1. SrMg3Ga2 (space group Immm): r2SCAN perceptual lightness L* 82, CIE a* 1, CIELAB b* (+ yellow, − blue) -3, CIELAB chroma C* 3
2. cubic YPdAgIn (space group F4̄3m): r2SCAN (remark: metallic, and in good metals electrons carry most of the heat) ratio of bulk to shear moduli (K/G) 4.04, longitudinal acoustic velocity 3.89 km/s, speed of sound (transverse waves) 1.68 km/s, average sound velocity 1.90 km/s, Debye temperature θ_D 208 K, minimum phonon thermal conductivity 0.55 W/(m·K)
3. orthorhombic Hf₂Pb (space group Cmcm): r2SCAN lowest optical-branch frequency at the BZ center (negative for an imaginary mode) 69.70 cm-1
4. orthorhombic Sr₂MnAlTe₅ (space group Cmc2₁): r²SCAN+rVV10 NN Al–Te separation 2.57 Å, NN Mn–Te separation 2.76 Å, NN Sr–Te separation 3.23 Å
5. tetragonal MgSnN₂ (space group I4̄2d), V_{Mg} center: r²SCAN with HSE06 band edges (2+/3+) thermodynamic transition level above the valence band edge 0.32 eV, (2+/3+) thermodynamic transition level below the conduction band edge 1.86 eV, (2-/-) thermodynamic transition level above the valence band edge 1.77 eV, (2-/-) thermodynamic transition level below the conduction band edge 0.41 eV
6. tetragonal Ta₂Fe₅SiB₂ (space group P4/mbm): r2SCAN unscreened plasma energy of the conduction electrons 1.89 eV, smallest principal value of unscreened ħω_p 1.10 eV, solar absorptance of an opaque sample 48 %, T_lum (film thickness 10 nm) 16 %, width of the hyperbolic region 0.00 eV, interband ε_2 averaged over 800–2500 nm 18
7. glassy 65.8SiO₂–21.5Al₂O₃–12.8P₂O₅ (mol%): r²SCAN+rVV10 (remark: a learned potential made the glass; this method failed its lab check; its conductivities tend to be low) thermal conductivity at 600 K from Allen-Feldman theory 1.07 W/(m·K)
8. orthorhombic Sr₂Rh₂Cd (space group Immm): r2SCAN unscreened plasma energy of the conduction electrons 3.53 eV, smallest principal value of unscreened ħω_p 2.72 eV, lowest plasmon energy 6.14 eV, plasmonic figure of merit −ε′/ε″ at 633 nm 0.09, solar absorptance of an opaque sample 48 %, T_lum (film thickness 10 nm) 34 %
9. monoclinic CsCeReN₄ (space group P2₁/m): r2SCAN a-axis hole effective mass 3.0 m_0, hole effective mass along [010] 4.6 m_0, m_h* (⊥ ab plane) 9.9 m_0
10. BiRu/a-HfO₂ gate stack: r²SCAN with HSE06 band edges (remark: a learned potential made the glass; doubtful) p-SBH 3.47 eV
11. monoclinic BaBi₂O₄ (space group C2/m): rVV10 lowest optical-branch frequency at the BZ center (negative for an imaginary mode) 39.90 cm-1
12. MgSb₂O₆(001)/BaS₃(001) heterointerface, lattice match 2: r²SCAN+rVV10 with HSE06 band edges VBM of the film relative to the substrate -2.16 eV, CBM of the film relative to the substrate -1.34 eV
13. monoclinic Y₆SnP₂Se₃ (space group C2/m): r2SCAN ρλ along the worst axis 30.9 ×10⁻¹⁶ Ω m²
14. La₁₀Si₈O₃(101̄0) on an YGe(010) substrate: r²SCAN+rVV10 separation work 1.69 J m⁻², smallest cross-interface atomic separation 2.50 Å, ΔΦ (film relative to the substrate) -1.40 eV
15. Ba2MnSnSe5 (space group Cmc21): r²SCAN+rVV10 per-atom electron population of the occupied Sn(5p) states 2.1, per-atom electron population of the occupied Se(4p) states 5.0, Se 4p-band center vs. E_F (occupied states) -2.76 eV
16. monoclinic RhCo₃Pt₂ (space group P2/m): r2SCAN (remark: without LO-TO splitting) highest optical phonon frequency at Γ 245 cm-1
17. rhombohedral YCu₂Al (space group R3̄m): r2SCAN volume 17.5 Å^3/atom
18. Ca6VN5 (space group P63/mcm), at 300 K: r2SCAN heat-carrier mean free path (median) 9.1 nm, median speed of heat-carrying phonons 3.6 km/s, median lifetime of heat-carrying phonons 2.2 ps
19. Ag6Zn6Ga (space group P6/mmm): r2SCAN imaginary part of the interband dielectric function at 3 eV 8.7, imaginary part of the interband dielectric function at 5 eV 3.4
20. cubic BaCaAuSb (space group F4̄3m): r²SCAN+rVV10 volume 30.4 Å^3/atom
21. 2H-YCuO2 (space group P63/mmc), -2.4% biaxial strain in the (10-10) plane: PBEsol strain-induced change in total energy 15.72 meV atom⁻¹, average in-plane normal stress (+ tensile, − compressive) -6.734 GPa
22. monoclinic RbSc₅Te₈ (space group C2/m), +2% uniaxial deformation along [100]: r2SCAN strain-induced change in total energy 1.729 meV atom⁻¹, uniaxial stress (tension positive) 0.894 GPa
23. tetragonal Al₅NP₄ (space group I4̄): r2SCAN lowest optical-branch frequency at the BZ center (negative for an imaginary mode) 177.7 cm-1, mean phonon thermal conductivity κ_ph at a temperature of 300 K 58.52 W/(m·K), lattice thermal conductivity κ_⊥ (normal to c) at 300 K 59.55 W/(m·K), c-axis phonon thermal conductivity κ_ph at T = 300 K 56.45 W/(m·K), average lattice thermal conductivity of the isotopically pure crystal at 300 K 58.52 W/(m·K)
24. cubic Cu₃N: r²SCAN with spin–orbit coupling (remark: The undoped crystal's own electrons and holes change the coefficient by 10 μV/K or more up to 10¹⁸ per cm³ at 300 K, up to 10²⁰ at 600 K and up to 10²⁰ at 900 K, and the second set's often at heavier doping and lower temperature too. Those values, of which some even have their sign reversed, hang on the gap, and on giving electrons and holes the same relaxation time. r2SCAN usually makes a gap too narrow. HSE06 gives these bands a gap of 0.76 eV) intrinsic S at T = 300 K (DOS scattering model) -81 μV/K, intrinsic S at T = 600 K (DOS scattering model) -202 μV/K, intrinsic S at T = 900 K (DOS scattering model) -185 μV/K
25. tetragonal Pt₈Ni (space group I4/mmm): PBEsol unit cell dimension a 8.232 Å, cell length c 3.876 Å, D_calc 20.48 g/cc, mean nearest-neighbor separation 2.698 Å, minimum atomic pair distance r_min 2.683 Å
26. cubic Sc₁₂Co₆Zn (space group Im3̄): r2SCAN scandium site moment -0.14 μB, cobalt site moment 0.83 μB
27. orthorhombic Sr₂PaO₄ (space group Pbam): r2SCAN E_hull 0.0 meV atom⁻¹, cohesive energy per atom 6.44 eV atom⁻¹, D_calc 6.74 g/cc, formation enthalpy with spin-orbit coupling -3.391 eV atom⁻¹
28. monoclinic SrHfV₂O₈ (space group C2/m): r2SCAN C46 -7.2 GPa
29. tetragonal Ni₂Hf₃Si₂O₄ (space group I4/mmm): r2SCAN D_calc 9.53 g/cc, E_compound − E_competing phases 260 meV atom⁻¹, cohesive energy per atom 6.63 eV atom⁻¹, D(E_F) 0.37 per eV per atom
30. rhombohedral BaCuZn₂ (space group R3̄m): r2SCAN density of states at the Fermi level 0.63 per eV per atom
31. tetragonal FePd (space group P4/nmm): r2SCAN C11 209 GPa, C12 145 GPa, C13 160 GPa, C33 195 GPa, C44 93.7 GPa, C66 67.3 GPa
32. triclinic SrAg₂SnS₃Se (space group P1): HSE06 enthalpy of formation -0.81 eV atom⁻¹